Computed values

reidite (ZrSiO₄) (space group I4₁/a), zirconium on the silicon site (Zr_Si); r2SCAN with HSE06 band edges; N_unpaired (q = +1) 1; N_unpaired (q = 0) 0.00
CoMn₂Si₃ (space group Cmmm), uniaxially strained by +4.5% along [100], zero transverse strain; DFT (PBEsol); net magnetization 0.0 μ_B/atom